{"compound": "Al5P4As", "space_group": "#160", "method": "GGA-PBE", "unit cell volume (hexagonal axes) [Å³]": 641.4, "number of formula units Z": 3, "volume per atom [Å³]": 21.38}
{"compound": "MgCuPdAu", "space_group": "#47", "method": "r²SCAN", "volume of the unit cell (4 atoms) [Å³]": 59.59, "volume per atom [Å³]": 14.90}
{"compound": "VFeCoAg", "space_group": "#47", "method": "r²SCAN", "remark": "doubtful: it relaxed to a cell whose proportions differ from the given one's by over 8%", "volume of the conventional unit cell (Z = 1) [Å³]": 54.41}
{"compound": "Li3LaCrN3", "space_group": "#148", "method": "r²SCAN+rVV10", "volume of the conventional unit cell (hexagonal axes, 48 atoms) [Å³]": 532.8}
{"compound": "Bi2MoO6", "space_group": "#64", "method": "r²SCAN", "conventional cell volume [Å³]": 481.3, "number of atoms in the cell": 36, "volume per atom [Å³]": 13.37}
{"compound": "AlV(P2O7)2", "space_group": "#2", "method": "r²SCAN+rVV10", "unit cell volume [Å³]": 479.6, "number of atoms in the cell": 40, "volume per atom [Å³]": 11.99}
{"compound": "Rb2SICl3Br2", "space_group": "#42", "method": "GGA-PBEsol", "conventional cell volume [Å³]": 1091, "number of atoms in the cell": 36, "volume per atom [Å³]": 30.31}
{"compound": "GaAl4As5", "space_group": "Cm", "method": "GGA-PBEsol", "unit cell volume [Å³]": 456.2, "number of formula units Z": 2, "volume per atom [Å³]": 22.81}
{"compound": "LiBiI4", "space_group": "Imma", "method": "r²SCAN", "unit cell volume [Å³]": 940.6, "number of atoms in the cell": 24}
{"compound": "LiScAgGa", "space_group": "#119", "method": "HSE", "volume of the conventional unit cell (Z = 2) [Å³]": 132.8, "volume per atom [Å³]": 16.61}
{"compound": "Li2SiSe3", "space_group": "#44", "method": "r²SCAN", "unit-cell volume (12 atoms) [Å³]": 272.5, "volume per atom [Å³]": 22.70}
{"compound": "Mg3Al2Se6", "space_group": "#146", "method": "r²SCAN+rVV10", "unit cell volume (hexagonal axes) [Å³]": 859.6, "number of formula units Z": 3}
{"compound": "BAl4PSb4", "space_group": "#8", "method": "r²SCAN", "unit-cell volume [Å³]": 507.8, "number of atoms in the cell": 20}
{"compound": "H5O2I", "space_group": "#12", "method": "optB86b-vdW", "conventional cell volume (Z = 2) [Å³]": 208.8}
{"compound": "ZrInSn2", "space_group": "#123", "method": "r²SCAN", "unit cell volume (Z = 1) [Å³]": 93.88}
{"compound": "Sr6BiSb2As", "space_group": "#14", "method": "r²SCAN+rVV10", "unit-cell volume [Å³]": 794.4, "number of atoms in the cell": 20}
{"compound": "Ca6Rh5O15", "space_group": "#155", "method": "r²SCAN", "conventional cell volume (hexagonal axes, Z = 3) [Å³]": 967.2}
{"compound": "MgSc2HfO6", "space_group": "R3", "method": "MACE-MPA-0 (machine-learned potential)", "unit-cell volume (hexagonal axes, 30 atoms) [Å³]": 356.1}
{"compound": "Li5Te2Br", "space_group": "#160", "method": "HSEsol", "unit-cell volume (hexagonal axes) [Å³]": 545.5, "number of atoms in the cell": 24, "volume per atom [Å³]": 22.73}
{"compound": "Y2SnGe", "space_group": "Pm", "method": "r²SCAN", "unit cell volume [Å³]": 100.6, "number of formula units Z": 1}
{"compound": "NaNbO3", "space_group": "#161", "method": "SevenNet-0 (machine-learned potential)", "volume of the unit cell (hexagonal axes) [Å³]": 377.3, "number of formula units Z": 6}
{"compound": "RbNpCuS3", "space_group": "#63", "method": "GGA-PBEsol", "unit cell volume [Å³]": 566.9, "number of atoms in the cell": 24, "volume per atom [Å³]": 23.62}
{"compound": "MgLaCuGa", "space_group": "F-43m", "method": "HSE", "unit cell volume (16 atoms) [Å³]": 346.6, "volume per atom [Å³]": 21.66}
{"compound": "ScInS3", "space_group": "P3m1", "method": "optB86b-vdW", "cell volume V (Z = 1) [Å³]": 116.8, "volume per atom [Å³]": 23.36}
{"compound": "Y6ScInN8", "space_group": "C2/m", "method": "DFT-LDA", "cell volume V [Å³]": 427.6, "number of formula units Z": 2}
{"compound": "Sr2La6LiMg3", "space_group": "#107", "method": "r²SCAN", "unit cell volume [Å³]": 872.1, "number of formula units Z": 2}
{"compound": "Ge7Si", "space_group": "#156", "method": "GGA-PBEsol", "unit cell volume [Å³]": 180.3, "number of formula units Z": 1}
{"compound": "Th2GaAs", "space_group": "R-3m", "method": "r²SCAN", "unit cell volume (hexagonal axes) [Å³]": 336.2, "number of atoms in the cell": 12}
{"compound": "orthorhombic BaI2", "space_group": "Pnma", "method": "r²SCAN", "volume of the unit cell (Z = 4) [Å³]": 522.7}
{"compound": "Cu3Au-type MnZn3", "method": "SevenNet-l3i5 (machine-learned potential)", "remark": "not the ground state", "unit cell volume [Å³]": 55.97, "number of formula units Z": 1}
{"compound": "Cs8Sm7Ge8SbSe32", "space_group": "#1", "method": "HSEsol", "unit cell volume [Å³]": 1730, "number of formula units Z": 1}
{"compound": "As", "space_group": "#221", "method": "GGA-PBEsol", "cell volume V (1 atom) [Å³]": 19.51}